Computed values

Formula & Symmetry & Case & Theory & Result \\
\hline
Al5 As3 Ga1 Sb3 & P3m1 & S-on-As substitution (SAs) (next to 1 Al and 3 Ga), 1 out of 12 & HSE & calculated ε(lowest unoccupied) − ε(highest occupied) 0.000 eV \\
AgCu2BiF8 & I422 & neutral Ag-on-Cu antisite, 24-atom cell & HSE & calculated ε(lowest unoccupied) − ε(highest occupied) 1.620 eV; net spin magnetic moment per cell 2 μ_B; largest local magnetic moment (spin contribution) 0.824 μ_B \\